DFT results

Y2Pt3Zn (P63/mmc) by r2SCAN → average volume of yttrium atoms by Bader partitioning 14.8 Å³, average volume of platinum atoms by Bader partitioning 22.5 Å³, average volume of zinc atoms by Bader partitioning 13.2 Å³
magnesium orthovanadate (R3̄m), self-trapped hole (STH) by r2SCAN → E_ST 0.52 eV, energy level above the valence band maximum 1.69 eV, energy cost of the lattice distortion 1.17 eV
Sr₂AlBiO₆ (I4/m) by LDA+U (remark: doubtful) → m_h* (harmonic average over directions) 1.736 m₀
DyMo₄Tc₂Se₈ (P1̄) by r2SCAN → formation energy from the elements -0.81 eV/atom
Pb2ZrSnO6 (P4/mmm) by HSE06 → strong-absorption onset (α = 10 μm⁻¹) 4.462 eV, reflectivity at 589 nm 16.97 %, refractive index at 589 nm 2.401, extinction coefficient k at 589 nm 0.000, refractive index at 193 nm 2.530, extinction coefficient k at 193 nm 1.262
Sr₄Te₃ (R3̄m), pressurized to 2 GPa by PBEsol → average volume per atom 37.1 Å³ per atom
cubic CdSe(110)/cubic CdS(110) heterointerface by r²SCAN+rVV10 with HSE06 band edges → band offset VBM(CdSe) − VBM(CdS) 0.61 eV
Th₂Pd₂In (P4/mbm) by r2SCAN → modulus of rigidity 34 GPa, Young's modulus (Y) 93 GPa
Ca₂ScGaTe₅ (010) (Cmc2₁), outermost layer ScTe, subsurface Te, from the bulk band edges by HSE06 → surface ionisation energy 5.41 eV
SrRhC₂ (Amm2) by r2SCAN → 400–700 nm absorption cross section per volume of a sphere in water in the small-particle limit 17 μm²/μm³, 700–1350 nm absorption cross section per volume of a sphere in water in the small-particle limit 4.9 μm²/μm³
TaVO₄ (I4₁/a) by r²SCAN+U → crystal density 7.35 g/cm^3, energy above the convex hull of competing phases 8 meV per atom
3C-SiC(001) contacted by LaZn₅ by r²SCAN with HSE06 band edges (remark: this method failed its lab check) → Schottky barrier Φ_n 0.61 eV, Schottky barrier Φ_p 1.61 eV
RuCu3Al4 (P4/mmm) by PBEsol → electronic density of states near the Fermi level (within about 0.2 eV) 0.256 states/eV per atom, G_Hill 67.39 GPa, polycrystalline Young's modulus (Hill) 175.8 GPa, C11 201.3 GPa, C12 117.7 GPa, C13 122.6 GPa
TaVAl2 (P4/mmm) by r2SCAN → average volume per atom 15.4 Å³ per atom
Hf2Ni2Rh4B (I4/mmm), (213) surface by r2SCAN → E_surf 2.67 J m⁻²
RbHgSbSe₃ (P2₁/c) by r²SCAN+rVV10 → n-type DOS effective mass 0.36 m₀, 300 K effective density of conduction-band states N_C 5.3e+18 per cm³, CB1–CB2 separation 0.65 eV, effective mass of a hole (m*_h) 0.84 m₀, density-of-states mass m_d* for holes 1.2 m₀, N_v at 300 K 3.4e+19 per cm³